DFT results

Formula & Symmetry & Functional & Result \\
\hline
pyrochroite MnO2H2 & P-3m1 & r²SCAN+U+rVV10 and HSE06 & total (electronic + ionic) dielectric constant 9 \\
monoclinic HgCuBaF6 & C2 & r²SCAN+U & cell volume per atom 17 A^3/atom \\